Q: What does r²SCAN with HSE06 band edges give for a S-site vacancy (V_S) in Cu2MgSiSe2S2 [Fmm2, #42]?
A: The charge-state transition level (+2/0) referenced to the VBM is 0.61 eV, the charge-state transition level (+2/0) under the CBM is 1.79 eV, the charge-state transition level (0/-1) referenced to the VBM is 1.82 eV, the charge-state transition level (0/-1) under the CBM is 0.59 eV, the charge-state transition level (-1/-2) referenced to the VBM is 2.08 eV and the charge-state transition level (-1/-2) under the CBM is 0.32 eV.

Q: What does r²SCAN give for Zn2Ga6Sn [C2/m]?
A: The Zn 3d partial density of states at the Fermi level per eV per Zn atom is 0.011, the Ga 4s partial density of states at the Fermi level per eV per Ga atom is 0.081, the Ga 4p partial density of states at the Fermi level per eV per Ga atom is 0.29, the Sn 5s partial density of states at the Fermi level per eV per Sn atom is 0.066 and the Sn 5p partial density of states at the Fermi level per eV per Sn atom is 0.43.

Q: What does r²SCAN+D3(BJ) give for an isolated sheet of 2H-MoSSe (1 layer)?
A: The energy of cleavage is 0.5 J m-2.

Q: What does PBEsol give for LaCmBr3Cl3 [P-6] (1 + 1 superlattice)?
A: The total magnetic moment per atom is 0.9 μ_B/atom.

Task: estimate the r²SCAN result for CuPd2Te2 [Ibam, #72].
Answer: mean Cu Bader volume 12.2 Å³, mean Pd Bader volume 18.4 Å³ and mean Te Bader volume 24.4 Å³

Q: What does r²SCAN give for Zr6FeAl2 [P-62m, #189] (remark: metallic, and in good metals electrons carry most of the heat)?
A: The B/G ratio is 1.96, the compressional wave velocity is 5.35 km/s, the transverse sound velocity is 2.94 km/s, the Debye sound velocity vD is 3.28 km/s, the T_Debye is 358 K and the lower limit of lattice thermal conductivity is 0.84 W/(m K).

Task: estimate the SCAN result for ordered Sc0.5Al0.5N [P4/mmm, #123] (+1.2% biaxial strain in the (001) plane).
Answer: elastic strain energy 4.050 meV per atom and average of the two in-plane principal stresses (tension taken as positive) 5.240 GPa

Q: What does r²SCAN give for CsBiO3 [R-3, #148]?
A: The average volume per atom is 20 Å^3/atom.

Q: What does r²SCAN give for Sr2Pt4Si2As [I-4m2, #119]?
A: The worst-axis resistivity scaling figure of merit ρ0 × λ is 70.1 ×10⁻¹⁶ Ω m².

Task: estimate the r²SCAN result for TiVB2 [Amm2] (remark: metallic, and in good metals electrons carry most of the heat).
Answer: κe (Wiedemann–Franz, 300 K) 53 W/(m K), B/G ratio 1.15, compressional wave velocity 10.2 km/s, transverse sound velocity 6.47 km/s, Debye sound velocity vD 7.11 km/s, T_Debye 992 K and lower limit of lattice thermal conductivity 2.8 W/(m K)

Task: estimate the r²SCAN result for SmTaO4 [C2/c].
Answer: elastic constant C46 -4.2 GPa

Q: What does MS-B86bl give for Ti3MoCuNi [I4/mmm] (remark: doubtful: it includes the strain energy of another functional's geometry)?
A: The formation energy per atom is -0.2 eV atom⁻¹.